Calculated properties

## K3AsSe4 [Pnma]
r²SCAN+rVV10 results
bulk modulus: 18 GPa

## sodium bichromate [P-1]
DFT-r2SCAN results
mass density: 2.85 g/cm³
decomposition energy ΔEd (compound minus competing phases): -13 meV/atom
E_coh per atom: 4.58 eV/atom
experimental value: density 2.52 g/cm³ (286 K), cohesive energy 4730.6 kJ/mol (298 K)

## F6InSrV [P312]
SevenNet-l3i5 (machine-learned potential) results
wavenumber of the lowest-lying optical phonon at the Brillouin zone centre (negative if imaginary): 43.39 cm-1

## terbium arsenide (100)/SmSF(001) stack
r²SCAN+rVV10 results
remark: this method failed a lab check: work of separation
ideal work of separation: 0.45 J/m²